DFT results

PBEsol+SOC predicts that TaIr [P4/mmm] (+0.5% uniaxial strain along [100]) has an average DOS within approximately ±0.2 eV of the Fermi level of 0.761 states/eV per atom and an average Fermi velocity of 6.062 10⁵ m/s. r2SCAN gives substitutional Sb on the Ge or Si site at the SiO2/Si0.5Ge0.5(001) heterointerface (1.62 × 10¹⁴ atoms per square centimeter) (remark: a nearly equal site gives another shift; includes band bending; an idealized interface; this method failed its lab check) an electron potential energy step due to the dopant, SiO2 side minus Si0.5Ge0.5 side of -0.48 eV. PET-MAD-S 1.6 (machine-learned potential) gives Ir4YSr [F-43m, no. 216] a volume per atom of 18.4 A^3/atom. r2SCAN gives MnCo2Se4 [C2/m, no. 12] (T = 300 K) a 50% thermal conductivity accumulation frequency of 67 cm^-1 and a 90% thermal conductivity accumulation frequency of 141 cm^-1. r2SCAN shifted to the HSE06 gap gives Cs2HoTmO4 [P-3m1] (remark: 4f levels left out) a threshold energy for direct absorption of 1 per micrometer of 4.46 eV, a computed optical absorption onset relative to Eg of 0.32 eV, a threshold energy for direct absorption of 10 per micrometer of 5.82 eV, an optical absorption coefficient for vertical transitions at a wavelength of 589 nm of 0.00 per μm and an ideal solar conversion efficiency of a 0.5 micron thick PV cell without phonon-assisted absorption of 0.0 %. r2SCAN predicts that YBO3 [P-1, no. 2] has a specific heat at constant volume at 298 K of 0.547 J/(g K). AM05 predicts that Mg2LaTaO6 [R-3] (remark: doubtful) has a hole effective mass (harmonic mean over directions) of 2.611 m_e. r2SCAN+rVV10 with HSE06 band edges predicts that the magnesium oxide (100)/SrTiN2(001) heterojunction has a VBM of MgO relative to SrTiN2 of -2.42 eV and a CBM of MgO relative to SrTiN2 of 2.36 eV. r2SCAN+rVV10 and r2SCAN predicts that AlBa2GeP [P21/m, no. 11] has a dimensionless Fröhlich coupling strength for electrons of 0.793, a stabilisation energy of the electron polaron of 16 meV, a Fröhlich coupling constant α for holes of 0.620, a binding energy E_pol of a hole polaron of 13 meV, a hole-polaron mass m_pol of 0.30 m_e and a ⟨ħω_LO⟩ of 21 meV. r2SCAN predicts that Hf3C2 [Fddd, no. 70] has an interband ε2 at 3 eV of 9.6 and an interband ε2 at 5 eV of 6.9. r2SCAN+U+rVV10 shifted to the HSE06 gap gives CrF5 [Pnma, no. 62] a long-wavelength refractive index of 1.73, a high-frequency dielectric constant ε∞ of 2.99, a refractive index at 589 nm of 1.78, a double refraction at long wavelengths of 0.158, a birefringence value (Δn) at λ = 589 nm of 0.176 and an Abbe number Vd of 22. r2SCAN predicts that InAg2Sr [P63/mmc, no. 194] has a formation energy per atom of -0.30 eV/atom. r2SCAN gives Hf6Rh5Ir [Immm] a ρλ along the worst axis of 13.5 ×10⁻¹⁶ Ω m². HSE06 predicts that SrZrSe3 [Pnma] has a computed VBM–CBM gap of 0.76 eV. r2SCAN-L predicts that Nb2Si [I4/mcm] has an average DOS within approximately ±0.2 eV of the Fermi level of 0.700 states/eV per atom. r2SCAN predicts that Pd2Sr3P4 [C2/m, no. 12] has an electron-phonon coupling parameter λep of 0.68, a partial λ of the lowest three phonon branches relative to λ_tot of 25 %, a superconducting critical temperature Tc of 3.9 K, a Tc^aniso of 6.5 K, a Tc^McMillan of 4.2 K and a Tc (Allen-Dynes) of 4.4 K.